At the r2SCAN level, Al2TeSe4 (I4/m) shows a lowest zone-center optical phonon frequency (negative if imaginary) of 90.32 cm⁻¹, an ε_∞ (isotropic average) of 7.581, a zero-frequency electronic refractive index (directional average) of 2.753 and a birefringence (n_e − n_o) of -0.616.
At the PET-OMAD-S (machine-learned potential) level, CdHg4SSe4 (Imm2, orthorhombic) shows a lowest zone-center optical phonon frequency (negative if imaginary) of 15.38 cm⁻¹, a lattice thermal conductivity (κ_xx + κ_yy + κ_zz)/3 at 300 K of 0.480 W/mK and a Tr(κ_L)/3 at 300 K with zero isotopic mass variance of 0.481 W/mK.
According to PET-OMAD-S (machine-learned potential), B3AlNSb3 (R3m, rhombohedral) has a lowest zone-center optical phonon frequency (negative if imaginary) of -275.6 cm⁻¹.
At the r2SCAN level, intermetallic TiPtNiZn (I-4m2, tetragonal) (uniaxially strained by -0.75% along [100]) shows a lowest zone-center optical phonon frequency (negative if imaginary) of 138.8 cm⁻¹.
At the WC level, Mg2Si (Fm-3m) (+2.4% uniaxial strain along [001], other dimensions held) shows a lowest zone-center optical phonon frequency (negative if imaginary) of 237.8 cm⁻¹.
At the HSE06 level, BaSrAsI (R3m, rhombohedral) (+0.8% equibiaxial strain in (11-20)) shows a lowest zone-center optical phonon frequency (negative if imaginary) of 47.47 cm⁻¹.
At the r2SCAN level, Cs4TlI4Cl (I4, tetragonal) (ε = +1.6% along [100], all other strain components zero) shows a lowest zone-center optical phonon frequency (negative if imaginary) of 23.91 cm⁻¹.
According to PET-OMat-S (machine-learned potential), the niobium nickel germanide NbNiGe (P63mc, hexagonal) has a lowest zone-center optical phonon frequency (negative if imaginary) of 136.9 cm⁻¹.